Calculated properties

compound & space group & functional & remark & p-type pinning level above the valence band edge [eV] & E$_{C}$ − E$_{F}$ at the n-type dopability limit [eV] \\
\hline
Ba2HfSe2S2 & I4/mmm & r2SCAN+rVV10 with HSE06 band edges & only lower bounds & 0.08 & -1.47 \\